First-principles data

Formula & Case & Method & Remark & Result \\
\hline
AlGaAs2 (100) [P-4m2] [zincblende (110)]/BeTe (110) [F-43m] heterointerface & - & r²SCAN+rVV10 & not checked against measurements & valence band lineup (AlGaAs2 measured from BeTe) -0.01 eV; conduction band lineup (AlGaAs2 measured from BeTe) -0.67 eV \\
ordered ferroelectric HfO4Zr & diffusion of interstitial carbon, q=-2 & HSE06 & this method missed its lab check & barrier height for migration in the [1 0 0] direction 1.45 eV \\